Simulation summary

Crystal  Space group  Method  Direct absorption coefficient at 589 nm [per μm]  Theoretical maximum power conversion efficiency of a 0.5 μm thick solar cell from direct absorption [%]
cubic RaSrInSbO₆  F4̄3m  r2SCAN shifted to the HSE06 gap  0.00  3.1
Sr6AmO8  Fm-3m  r2SCAN shifted to the HSE06 gap  0.00  5.6
cubic Sr₂InRuO₆  Fm3̄m  r2SCAN shifted to the HSE06 gap  0.00  4.2